DFT results

Calculations on Cd₅TeS₄ [I4̄] with r2SCAN+rVV10 yield a volume of the conventional unit cell of 533.8 Å³ and a number of formula units Z of 2.